Calculated properties

Task: estimate the DFT (r2SCAN) result for IrNi2Sc (P4/mmm).
Answer: magnitude of the Ni quadrupole coupling constant 8.54 MHz and highest pure quadrupole resonance frequency of nickel 4.89 MHz

Q: What does optB88-vdW give for Sb_In^{×} (site 2 of 4) in In8P5As2Sb (Amm2) (32-atom cell, from the pure elements) (remark: doubtful: it includes the strain energy of another functional's geometry)?
A: The formation energy is 1.51 eV.

Q: What does DFT (r2SCAN) give for AgTiZr2O (P4/mmm)?
A: The oxygen 2p occupation number per atom is 4.8 and the oxygen 2p band centre (filled states only, Fermi level at zero) is -7.69 eV.

Task: estimate the r2SCAN+U shifted to the HSE06 gap result for FeBa2O4 (Pnma).
Answer: RI at 589 nm (along a) 2.21, refractive index at 589 nm for light polarized along b 2.32 and index of refraction for c-polarized light (589 nm) 2.08